DFT results

With HSE, we obtain for Hg2SnSiP4 in I-42m, tetragonal a magnetic moment of 0.0 μB/atom. With HSE, we obtain for CdZn5Se3S3 in Pmc21, orthorhombic a magnetic moment of 0.0 μB/atom. With HSE, we obtain for TlPSe2S in Immm, orthorhombic a magnetic moment of 0.0 μB/atom. Calculations on WAl4 in Cm, monoclinic with GGA-PBEsol yield a magnetic moment of 0.0 μB/atom. Calculations on SrRhAg2F8 in I-4m2, tetragonal (at 2 GPa) with r²SCAN yield a magnetic moment of 0.1 μB/atom. Calculations on Sr16Ge15TaO48 in Fm-3m, cubic with r²SCANh yield a magnetic moment of 0.0 μB/atom. With r²SCAN, we obtain for Ti2O3F2 in C2/c, monoclinic a magnetic moment of 0.0 μB/atom. Calculations on La3Y2Mg3 in Immm with r²SCAN yield a magnetic moment of 0.1 μB/atom. Calculations on MgSnSb2 in I-42d, tetragonal with HSE yield a magnetic moment of 0.0 μB/atom. With r²SCAN+U, we obtain for Co2GeO5 in R32 a magnetic moment of 0.0 μB/atom. With r²SCAN, we obtain for LaFe2AsN in Cmcm, orthorhombic a magnetic moment of 0.0 μB/atom. With r²SCAN, we obtain for Cr4CH2 in Pbam, orthorhombic a magnetic moment of 0.0 μB/atom. With r²SCAN+U, we obtain for ZnMn2O4 in I41/a, tetragonal a magnetic moment of 0.0 μB/atom. With r²SCAN, we obtain for zincblende GaSb a magnetic moment of 0.0 μB/atom. Calculations on MnPdPt2O6 in Cccm, orthorhombic with r²SCAN+U yield a magnetic moment of 0.3 μB/atom. With r²SCAN+U, we obtain for CrRuSbO6 in P42nm a magnetic moment of 0.1 μB/atom. Calculations on Ni5Si in C2/m, monoclinic with r²SCAN yield a magnetic moment of 0.3 μB/atom. With GGA-PBEsol, we obtain for CoPtPdNi in P2/m, monoclinic a magnetic moment of 0.8 μB/atom. With r²SCANh, we obtain for Mg15ZnSn16P32 in I-4, tetragonal a magnetic moment of 0.0 μB/atom. Calculations on TaNb7Si8O32 in I-42m, tetragonal with r²SCAN (remark: the magnetic order is undecided) yield a magnetic moment of 0.0 μB/atom. With r²SCAN+U, we obtain for ferrocolumbite (FeNb2O6) (remark: the magnetic order is undecided) a magnetic moment of 0.0 μB/atom. With r²SCAN+rVV10, we obtain for Ru2P2Se in Pnma a magnetic moment of 0.0 μB/atom. With r²SCAN, we obtain for TiP3TeO12 in R3c, rhombohedral a magnetic moment of 0.0 μB/atom. Calculations on Ba2MgCl6 in P212121, orthorhombic with r²SCAN+rVV10 yield a magnetic moment of 0.0 μB/atom.